DFT results

LaAu11Ga (C2/m) was studied in r²SCAN, where its 5d-projected local density of states at the Fermi level per eV per lanthanum atom equals 0.66, its 4f-projected local density of states at the Fermi level per eV per lanthanum atom equals 0.087, its 5d-projected local density of states at the Fermi level per eV per gold atom equals 0.079, its 4s-projected local density of states at the Fermi level per eV per gallium atom equals 0.088 and its 4p-projected local density of states at the Fermi level per eV per gallium atom equals 0.38.

Within r²SCAN, Zn substituting for Li (site 2 of 2) in Li2LaYTe4 (P2/m) (1 in 8) is found to have a unit-cell parameter a of 7.554 Å, a unit-cell parameter b of 4.435 Å, a c lattice constant of 7.680 Å, an average bond length at the dopant site (6 nearest neighbors) of 2.967 Å and a relative change in mean atomic volume of -0.677 %.

HfZrN (Cmmm) was studied in PET-OMAD-S (machine-learned potential) (remark: without LO-TO splitting), where its maximum zone-center phonon frequency (no LO-TO splitting) equals 557 1/cm.

The 193Ir nuclear gamma resonance (NGR) spectrum of Y2Ir2Si (yttrium iridium silicide) (C2/c) was studied in r²SCAN, where its Ir isomer shift δ (vs. Ir metal) equals 1.29 mm/s.

Within r2SCAN with HSE06 band edges, an O vacancy (VO) in Hf2ON2 (I4/mmm) (at the allowed chemical potentials that minimize its formation energy) (remark: further charges may be stable) is found to have a midgap formation energy of 2.27 eV.

Within r2SCAN with HSE06 band edges, B vacancy in PbB4O7 (Pmn21) (site 4b at 0.25 0.82 0.97) (remark: further charges may be stable) is found to have a no-phonon line energy for electron trapping by the defect in charge state -2 of 3.93 eV, a lattice reorganization energy λ (e⁻ capture, initial q = -2) of 1.17 eV, a mean phonon energy of the q → q − 1 electron-capture transition with q = -2 of 80 meV, a lower bound on the electron–phonon coupling strength (Huang–Rhys S) for electron capture at defect charge -2 of 14.7, a classical barrier for nonradiative electron capture in the -2 charge state of 1.61 eV and a photoluminescence peak energy for radiative recombination of a conduction-band electron with the defect in charge state -2 of 2.75 eV.

Within r2SCAN+rVV10 and r2SCAN, Ag2CdSiSe4 (I-42m) (remark: signs depend on the cell's orientation) is found to have a piezoelectric charge coefficient d14 of -16.6 pC/N and a piezoelectric charge coefficient d36 of -10.3 pC/N.

CaRh2P2 (calcium rhodium phosphide) (I4/mmm) was studied in r²SCAN, where its rms atomic displacement of calcium per Cartesian direction at 298 K equals 0.077 Å, its rms atomic displacement of rhodium per Cartesian direction at 298 K equals 0.069 Å and its rms atomic displacement of phosphorus per Cartesian direction at 298 K equals 0.068 Å.

Within r²SCAN, a neutral Ag vacancy (VAg) in K2NaAg3C6N6 (P-31m) (36-site supercell) is found to have an average outward relaxation of the first-neighbor shell around the defect of 0.192 Å and a largest displacement magnitude among host-lattice atoms of 0.917 Å.

Within HSE, the Ti-Ta-Nb compound TiTa2Nb3 (P4/mmm) is found to have a volume per atom of 17.8 A^3/atom.

Within r²SCAN, Ag2PbGaF8 (P2/m) is found to have an energy above the ground-state hull of 55 meV/atom, an energy of cohesion of 3.64 eV/atom, a density of 6.18 g/cc and an E_form (SOC) of -2.075 eV/atom.

Mg replacing In (MgIn) in LiInMo3O8 (lithium indium molybdenum oxide) (P3m1) (at the allowed chemical potentials that minimize its formation energy) was studied in r2SCAN with HSE06 band edges (remark: further charges may be stable), where its formation energy (charge 0, Fermi level at VBM) equals 1.06 eV and its formation energy (charge -1, Fermi level at VBM) equals 1.78 eV.